DFT results

Calculations on ordered AlAs0.875Sb0.125 (No. 25) with PET-OMat-S (machine-learned potential) yield a unit cell volume (16 atoms) of 389.3 Å³.
With r²SCAN+rVV10, we obtain for RuRh2Zn5 intermetallic (No. 62) a unit cell volume of 425.0 Å³ and a number of formula units Z of 4.
Calculations on Sr7Cu4S4 (strontium copper sulfide) (No. 164) with DFT (PBE) yield a unit cell volume (Z = 1) of 415.8 Å³.
With BEEF-vdW, we obtain for Ta2W3Ge (tantalum tungsten germanide) (No. 65) a unit cell volume of 199.0 Å³ and a number of formula units Z of 2.
With BEEF-vdW, we obtain for CuTlS2 (copper thallium sulfide) (No. 115) a unit cell volume (Z = 1) of 94.72 Å³ and a volume per atom of 23.68 Å³.
Calculations on B2 TiRu (No. 221) with DFT (r2SCAN) yield a unit cell volume (Z = 1) of 28.97 Å³ and a volume per atom of 14.49 Å³.
Calculations on Na2PdC2 (sodium palladium carbide) (No. 164) with PET-OMAD-S (machine-learned potential) yield a unit cell volume of 90.09 Å³ and a number of atoms in the cell of 5.
With DFT (PBEsol), we obtain for Y2RuZn intermetallic (No. 123) a unit cell volume (Z = 1) of 81.90 Å³.
Calculations on BC8 Ge with WC yield a unit cell volume (16 atoms) of 336.4 Å³ and a volume per atom of 21.03 Å³.
With hybrid DFT (HSE06), we obtain for Sc4S (R-3m) a unit cell volume (hexagonal axes, Z = 3) of 341.6 Å³.
With DFT-LDA, we obtain for Cs2Zn3ZrF12 (R-3m) a unit cell volume (hexagonal axes, Z = 3) of 842.3 Å³.
With PET-OMAD-S (machine-learned potential), we obtain for Zn2GeSiN4 (No. 4) a unit cell volume (16 atoms) of 172.5 Å³.
Calculations on Na2Pb2S3 (C2/m) with r²SCAN+rVV10 yield a unit cell volume of 392.2 Å³ and a number of formula units Z of 2.
Calculations on AlYO3 (aluminum yttrium oxide) (No. 156) with PBE+D3(BJ) yield a unit cell volume (Z = 1) of 60.21 Å³.
Calculations on HfSnO4 (hafnium tin oxide) (No. 65) with DFT (PBEsol) yield a unit cell volume of 147.7 Å³, a number of formula units Z of 2 and a volume per atom of 12.31 Å³.
Calculations on Ag2TaSbO6 (No. 148) with DFT (PBE) yield a unit cell volume (hexagonal axes) of 370.1 Å³, a number of formula units Z of 3 and a volume per atom of 12.34 Å³.
Calculations on InHf2Zr3N4 (indium hafnium zirconium nitride) (No. 12) with BEEF-vdW yield a unit cell volume (Z = 2) of 295.5 Å³.
With r²SCAN+rVV10, we obtain for AuIn8As7S32 (No. 1) a unit cell volume (Z = 1) of 1214 Å³.
With r²SCAN+rVV10, we obtain for Ba3PbI2 (C2/c) a unit cell volume of 1086 Å³ and a number of atoms in the cell of 24.
Calculations on HfCu4Zn intermetallic (No. 216) with DFT (PBEsol) yield a unit cell volume (Z = 4) of 317.0 Å³ and a volume per atom of 13.21 Å³.
Calculations on CaLa2Cu (P4/mmm) with mBEEF yield a unit cell volume (Z = 1) of 131.1 Å³ and a volume per atom of 32.77 Å³.
With optPBE-vdW, we obtain for IrNiCuAl intermetallic (No. 47) a unit cell volume (4 atoms) of 51.45 Å³.
With DFT (r2SCAN), we obtain for Ti10HgPbSb4 (titanium mercury lead antimonide) (No. 97) a unit cell volume (32 atoms) of 600.6 Å³.
With r²SCAN+rVV10, we obtain for KSbBr6 (No. 84) a unit cell volume (16 atoms) of 554.4 Å³.